Computed values

orthorhombic Ba2ZnZrS5 (Cmc2_1) | r2SCAN+rVV10 | electron mass (along a): 0.28 m_e | electron mass (along c): 1.0 m_e | electron mass (along b): 6.0 m_e
monoclinic GaAlS2 (C2/c) | r2SCAN+rVV10 | electron mass (at 9° from [101]): 0.34 m_e | electron mass (along b): 0.62 m_e | electron mass (at 11° from [10−1]): 0.88 m_e
rhombohedral MgNi2WO6 (R3) | r2SCAN+U | electron mass (in the ab plane): 5.8 m_e | electron mass (along c): 9.6 m_e
RbLi2MnCl6 (P1) | r2SCAN+U+rVV10 | electron mass (at 10° from a): 3.4 m_e | electron mass (at 20° from [01−1]): 6.6 m_e | electron mass (at 16° from [1−1−1]): 22 m_e